First-principles data

| Compound | Method | Remark | Result |
|---|---|---|---|
| vertical CdI2/MoS2 heterostructure of monolayers | r2SCAN+rVV10 with HSE06 band edges | this method failed a lab check: barrier for holes | valence band lineup (MoS2 measured from CdI2) 0.445 eV |
| HfNBr on GaS | r2SCAN+rVV10 with HSE06 band edges | this method failed a lab check: barrier for holes | valence band lineup (GaS measured from HfNBr) 0.175 eV |